We ran r²SCAN+U on TiGeO2 [Pmma] (remark: the magnetic order is undecided) and found that its net magnetization is 0.0 μB per atom.

We ran DFT-r2SCAN on HfTa5Nb4 [P4/mmm] and found that its interband ε_2 at 0.5 eV is 117, its interband ε_2 at 0.75 eV is 48, its interband ε_2 at 1 eV is 22, its interband ε_2 at 1.25 eV is 15, its interband ε_2 at 1.5 eV is 11 and its interband ε_2 at 2 eV is 9.8.